formula & symmetry & method & result \\
\hline
Ni7ZnO8 & Amm2 & PBE+U & unit-cell volume 356.2 Å³; number of formula units Z 2 \\
In$_3$GaSe$_4$ & I-42m & DFT-LDA & unit-cell volume 396.5 Å³; number of formula units Z 2 \\
orthorhombic SnSe & Pnma & rev-vdW-DF2 & unit cell volume 218.9 Å³; number of atoms in the cell 8 \\
Cs$_2$MoOCl$_5$ & I4mm & HSE & volume of the conventional unit cell 572.5 Å³; number of atoms in the cell 18 \\
LaCu$_2$Ga$_2$ & P4/nmm & r2SCAN+rVV10 & volume of the conventional unit cell (10 atoms) 180.8 Å³; volume per atom 18.08 Å³ \\
Sr$_2$ZrTiO$_6$ & I4/m & AM05 & conventional cell volume 256.9 Å³; number of atoms in the cell 20; volume per atom 12.85 Å³ \\
Hf4ZnIn3 & I4/mmm & r²SCAN & volume of the unit cell 326.4 Å³; number of formula units Z 2 \\
Mg$_2$STe & Pmn2$_1$ & GGA-PBEsol & unit cell volume 218.2 Å³; number of formula units Z 2 \\
Sc$_5$Mn$_4$Si$_6$ & Immm & GGA-PBE & unit cell volume 484.2 Å³; number of formula units Z 2 \\
GdScTl & P63/mmc & r²SCAN & unit cell volume (Z = 2) 158.2 Å³; volume per atom 26.36 Å³ \\
Zn3CdP8 & C222 & PBE+D3 & unit cell volume 469.3 Å³; number of atoms in the cell 24; volume per atom 19.55 Å³ \\
MnFePtNi$_9$ & Amm2 & SevenNet-l3i5 (machine-learned potential) & volume of the unit cell 272.4 Å³; number of formula units Z 2 \\
In$_2$ZrTe$_3$ & C2/m & vdW-DF3-opt2 & volume of the conventional unit cell 750.5 Å³; number of atoms in the cell 24; volume per atom 31.27 Å³ \\
TaNi$_6$In & P-6m2 & r²SCAN & cell volume V 97.76 Å³; number of formula units Z 1; volume per atom 12.22 Å³ \\
CdSb & Pbca & optB86b-vdW & cell volume 467.4 Å³; number of atoms in the cell 16 \\
TaNbWVO8 & Pm & DFT-LDA & unit-cell volume (Z = 1) 129.4 Å³ \\